Ba2YAg5S6 (#12) by r2SCAN -> calculated lowest direct band-gap energy E_dir 1.854 eV
YInGeS4 (P21) by r2SCAN+rVV10 -> hole effective mass at 14° from the c axis 0.35 m_0, hole eff. mass (14° from bc-plane normal) 1.0 m_0, effective mass of holes in the b direction 3.3 m_0
SiPF (#156) by r2SCAN+rVV10 -> relaxation strain of the exfoliated layer 0.0 %, interlayer d-spacing of the bulk 5.35 Å, nearest atom-pair distance across the interlayer gap 3.47 Å
Ca2Au2Cu (#71) by PBEsol -> ΔHf -0.6 eV/atom
Zn(IO3)2 (#4) by r2SCAN (remark: signs depend on the cell's orientation) -> electro-optic tensor element r41 0.20 pm/V, electro-optic tensor element r52 -0.06 pm/V
Zr(PO4)F (C2/c), F on O's site, site 8f at 0.16 0.01 0.41, in the growth that favours it most by r2SCAN with HSE06 band edges -> midgap formation energy 0.25 eV
Ga3SiCN3 (#6) by PET-OMat-S (machine-learned potential) -> Voigt–Reuss–Hill shear modulus 127.3 GPa, Young's modulus (Voigt–Reuss–Hill average) 307.4 GPa, polycrystalline Poisson's ratio ν (Hill average) 0.207, Vickers hardness (empirical model) 19.22 GPa, longitudinal acoustic velocity (polycrystalline average) 8.043 km s⁻¹, S-wave velocity of the polycrystalline material 4.888 km s⁻¹
PbTi2O6 (C2/m) by r2SCAN -> root-mean-square displacement of Pb along one axis at 298 K 0.074 Å, root-mean-square displacement of Ti along one axis at 298 K 0.067 Å, root-mean-square displacement of O along one axis at 298 K 0.084 Å
TlFe(SO4)2 (#148) by r2SCAN+U -> nearest-neighbour bond length d(S–O) 1.46 Å, nearest-neighbour bond length d(Fe–O) 2.01 Å, nearest-neighbour bond length d(Tl–O) 2.97 Å
Sr2Au3In4Ga (#115) by r2SCAN -> D(EF) with spin-orbit interaction 0.42 per eV per atom
Ba2Bi2O5 (#14) by HSE06 -> calculated direct gap Eg^dir 3.10 eV, ρ 7.46 g/cc, decomposition energy (negative if stable) 28 meV per atom
Li5NCl2 (R-3m), holes by HSE06 + spin-orbit coupling -> thermopower at 600 K for a doping level of 1e+18 cm⁻³ 689 μV/K, thermopower at 600 K for a doping level of 1e+19 cm⁻³ 490 μV/K, thermopower at 600 K for a doping level of 1e+20 cm⁻³ 292 μV/K, thermopower at 600 K for a doping level of 1e+21 cm⁻³ 100 μV/K
Na2AmS3 (#12) by r2SCAN -> saturation magnetization 0.42 T, spin polarization ratio at the Fermi level 100 %
Mg2LaZn2 (#139), biaxial ε∥ = -2%, (110) plane by PBEsol (remark: without LO-TO splitting) -> highest phonon wavenumber at q = 0 (without LO–TO splitting) 291 cm-1
Ni3Au5 (#65), palladium at the nickel position (Pd(Ni)) (next to 8 Au and 4 Ni), 1/12 substitution by PBEsol (remark: doubtful) -> total magnetization of the cell 1.545 μ_B
BaCaMgSb2 (#36), for T = 300 K by r2SCAN+rVV10 -> lattice thermal conductivity 2.2 W/m-K, κ_lat without phonon-isotope scattering 2.2 W/m-K, lattice thermal conductivity at a grain size of 100 nm 1.5 W/m-K, lattice heat diffusivity 1.8 mm²/s, CV/V 1.20 MJ/(m³ K), anharmonic phonon line width in % of frequency (heat-capacity-weighted average) 1.4
W2AlSi3 (#99) by r2SCAN -> W 5d projected DOS at the Fermi level (states/eV per W atom) 0.79, Al 3p projected DOS at the Fermi level (states/eV per Al atom) 0.081, Si 3p projected DOS at the Fermi level (states/eV per Si atom) 0.060
baddeleyite-structured ZrO2(001)/Ir(001) interface by r2SCAN+rVV10 -> interfacial distance 1.54 Å
Sc2InN3 (#164), ε = +1% along [0001], all other strain components zero by GW (G₀W₀@r2SCAN) -> calculated electronic band gap 2.0 eV
Sr3Ag4In4 (#71), (001) slab, terminated by Ag over 2 In by r2SCAN -> outward shift δz of outer Ag atoms with respect to mid-slab -0.36 Å
CuCPS (R3m), R3m order with 55% unlike pairs by r2SCAN -> configurational energy relative to the ordered R3m structure containing 40% unlike pairs -28.12 meV per atom
TlUV2O8 (#164) by r2SCAN+U -> cell volume per atom 19 A^3/atom
SnSc4Te7 (#164) by rVV10 -> ΔHf -1.0 eV/atom
Sc4RuIn3 (#123) by r2SCAN -> free-carrier plasma frequency 3.36 eV, Fermi velocity vF (rms) 4.88 ×10⁵ m/s, product of resistivity and mean free path 24.4 ×10⁻¹⁶ Ω m², lowest Drude plasma frequency 2.90 eV, Drude plasma energy (maximum over directions) 3.56 eV, ρλ along the most favorable axis 23.3 ×10⁻¹⁶ Ω m²
Zr2FeNi3 (#166) by r2SCAN -> Vzz(Zr) -0.63 ×10²¹ V/m², quadrupole asymmetry parameter for zirconium 0.00, Zr NQCC (absolute value) 2.69 MHz, highest pure quadrupole resonance frequency of zirconium 0.806 MHz, Vzz(Fe) -0.81 ×10²¹ V/m², quadrupole asymmetry parameter for iron 0.00
VRuCoGa (F-43m) by MS-B86bl (remark: doubtful: it includes the strain energy of another functional's geometry) -> ΔHf -0.4 eV/atom
ordered Cs0.5K0.5CaP (#99) by r2SCAN -> cell volume per atom 33 A^3/atom
Fe3Rh (#123) by r2SCAN -> cell volume per atom 13 A^3/atom
CdS0.3125Se0.6875/CdSe on ZnTe(001) by HSE06 + spin-orbit coupling -> conduction band offset ΔEc (positive if lower in CdS0.3125Se0.6875) -0.025 eV, valence band offset ΔEv (positive if lower in CdSe) -0.117 eV, calculated energy gap of CdS0.3125Se0.6875 1.523 eV, calculated energy gap of CdSe 1.381 eV
NiPd2Cd (#123), (212) slab by PBEsol -> vacuum work function 4.7 eV
InxGa1−xN (x = 0.25)/AlxGa1−xN (x = 0.125) heterojunction (substrate: GaN(0001)) by HSE06 + spin-orbit coupling (remark: this method failed a lab check: barrier for holes) -> valence band offset ΔEv (positive if lower in Al0.125Ga0.875N) 0.373 eV
amorphous Si-N-O (40 at.% N and 20 at.% O, balance Si), silver at an interstitial site (Ag(i)) by HSE06 (remark: this method missed its lab check in oxides; a learned potential made the glass; only 3 of 6 sites gave a value) -> 1σ site-to-site variation in the vertical trap level above EV, charge state change +1 to 0 0.34 eV